## cubic perovskite RbHgF₃
r²SCAN results
Rb 4p orbital occupancy per atom: 6.0
occupied Rb 4p band centre relative to the VBM: -9.24 eV
Hg 5d orbital occupancy per atom: 9.9
occupied Hg 5d band centre relative to the VBM: -4.49 eV
F 2p orbital occupancy per atom: 5.8
occupied F 2p band centre relative to the VBM: -3.01 eV